Calculations on InMnTlBr6 [P-31c] with r2SCAN+U+rVV10 yield a Mn-projected spin moment magnitude from a calculation with spin-orbit coupling of 4.56 Bohr magnetons.
Calculations on NpScO4 [Cmmm] with r2SCAN meta-GGA yield a Np-projected spin moment magnitude from a calculation with spin-orbit coupling of 1.65 Bohr magnetons.